Q: What does DFT-r2SCAN give for PdFeO₂ [#166] (remark: doubtful: the cell may not be fully relaxed)?
A: The volume per atom is 11 Å3/atom.

Q: What does DFT-r2SCAN give for Rh₂ZnIn₂ [#71] (remark: metallic, and in good metals electrons carry most of the heat)?
A: The bulk-to-shear modulus ratio is 2.57, the longitudinal wave speed c_L is 4.67 km s⁻¹, the shear wave velocity is 2.36 km s⁻¹, the average sound speed v_avg is 2.65 km s⁻¹, the characteristic Debye temperature Θ is 305 K and the minimum phonon thermal conductivity is 0.78 W/m-K.

Task: estimate the r²SCAN+rVV10 shifted to the HSE06 gap result for SrSn₂I₆ [#12].
Answer: index of refraction at 589 nm for light polarized 37° from the c-axis 2.49, real part of the refractive index at 589 nm with the electric field 47° off the a axis 2.56 and RI at 589 nm (along b) 2.58

Q: What does DFT-HSE06 give for a (001)-oriented surface of BaCaMnTe₃ [#63] (outermost layer half a plane of Ca, subsurface Te, from the bulk band edges)?
A: The conduction band minimum below the vacuum level is 2.6 eV.

Task: estimate the r²SCAN+rVV10 result for GeS [#63].
Answer: ΔE_f -0.3 eV per atom
In experiments on GeS (Pnma), the formation enthalpy is -69 kJ/mol (298 K).

Q: What does DFT-r2SCAN give for CuIrSnSe4 [Imma]?
A: The volume per atom is 22 Å3/atom.

Q: What does DFT-r2SCAN give for MgSi₂ [#166]?
A: The modulus of elasticity in shear is 41.2 GPa, the tensile modulus is 103 GPa, the Poisson coefficient is 0.26, the crystallographic density D_x is 2.33 g/cm^3, the incompressibility K is 69.4 GPa and the universal anisotropy factor A_U is 0.61.

Q: What does DFT-r2SCAN give for CaAlSiH [#156]?
A: The m_e* in the ab plane is 0.25 m0 and the electron effective mass along c is 1.5 m0.